DFT results

1. Ru3Sn2Si (Cmmm): HSE06 unit cell volume 179.8 Å³, number of formula units Z 2
2. PtTe2 (P6_3mc): r2SCAN+rVV10 conventional cell volume 158.3 Å³, number of atoms in the cell 6, volume per atom 26.38 Å³
3. AlAuCuMg (F-43m): r2SCAN volume of the conventional unit cell 244.0 Å³, number of atoms in the cell 16
4. Sn3Ag4 (R-3m): PBEsol cell volume V (hexagonal axes, 21 atoms) 428.4 Å³